DFT results

Formula  Symmetry  Theory  YInSe2–LaInSe2 mixing energy (R-3m endmembers as reference) [meV atom⁻¹]
LaY2In3Se6  C2/m, no. 12  HSE06  4.719